PdIn5S8 (F-43m) by r²SCAN -> occupied S 3p band centre relative to EF -3.47 eV
orthorhombic LaScTe3 (Pnma, orthorhombic), 300 K by r²SCAN+rVV10 -> lattice thermal conductivity (κl) along [100] 1.5 W/m-K, lattice thermal conductivity along the b axis 1.1 W/m-K, c-axis lattice thermal conductivity 0.97 W/m-K
monoclinic Li3Y2NpS6 (C2/m, monoclinic) by r²SCAN -> convex hull distance ΔE_hull 13 meV per atom, cohesive energy 4.97 eV atom⁻¹, theoretical density 4.16 g/cm^3, SOC-corrected formation energy -2.028 eV atom⁻¹
tetragonal Y4Mg3Ir (P4/mmm, tetragonal) by r²SCAN -> bandwidth of hyperbolic dispersion 0.00 eV, mean imaginary dielectric constant ε₂ due to interband transitions at wavelengths of 800 to 2500 nm 28
face-centered cubic Pb(100) covered by orthorhombic V6Si5(010) by r²SCAN+rVV10 -> interfacial work of separation 1.86 J/m2, minimum atom–atom distance between film and substrate 2.74 angstrom, work function of the film minus that of the substrate 0.57 eV
cubic double perovskite Sr2AlSbO6 by an independent-particle absorption spectrum (r²SCAN, shifted to HSE06's gap) -> calculated offset of the absorption edge above Eg 0.82 eV, birefringence Δn at 589 nm 0.000, n(589 nm) 1.88
monoclinic C17H15NS (P2_1, monoclinic) by r²SCAN+SOC -> energy separation of the spin-split valence bands 0.00 meV, spin-splitting energy ΔE (CB) 0.00 meV
triclinic C13H8Br2ClNO (P-1, triclinic) by r²SCAN+rVV10 shifted to the HSE06 gap -> calculated absorption onset energy minus bandgap 0.06 eV, direct optical absorption onset E_onset at 10 μm⁻¹ 2.97 eV, optical absorption coefficient for vertical transitions at a wavelength of 589 nm 0.00 per μm, ideal PCE at 0.5 μm absorber thickness (direct transitions only) 4.9 %